DFT results

BaFeHO₂ (P4/mmm), spins up-up-down
functional: DFT (PBEsol)
remark: doubtful
energy relative to the parallel start: -66.14 meV per Fe atom